First-principles data

Y4CP (space group C2/c) / r²SCAN+rVV10 / cell volume V 602.2 Å³ / number of atoms in the cell 24
ZrCu2Hg (space group No. 225) / HSE / unit cell volume (Z = 4) 258.3 Å³
Li6AsO5I (space group No. 216) / r²SCAN+D3(BJ)-ATM / unit cell volume 614.6 Å³ / number of atoms in the cell 52
nickel orthotellurate (Ni3TeO6) (space group No. 58) / r²SCAN+U / volume of the conventional unit cell (20 atoms) 217.0 Å³ / volume per atom 10.85 Å³
YLu3O8 (space group Cm) / GGA-PBEsol / cell volume V (24 atoms) 291.0 Å³
MgBe4O5 (space group No. 36) / r²SCAN+U / unit cell volume 597.6 Å³ / number of formula units Z 8
Ba2MnF7 (space group No. 15) / r²SCAN+U / cell volume (Z = 4) 632.0 Å³ / volume per atom 15.80 Å³
Ru4Ta3NbC6 (space group P1) / r²SCAN / cell volume (14 atoms) 165.6 Å³
BiPdTe (space group No. 194) / r²SCAN+rVV10 / cell volume V (Z = 2) 148.7 Å³
LaTa2Si2 (space group No. 139) / GGA-PBEsol / unit cell volume (Z = 2) 194.4 Å³
GaAlAsSb (space group No. 25) / SevenNet-0 (machine-learned potential) / cell volume V 106.9 Å³ / number of formula units Z 1
vanadium (V) (space group No. 70) / SevenNet-l3i5 (machine-learned potential) / unit cell volume (8 atoms) 107.4 Å³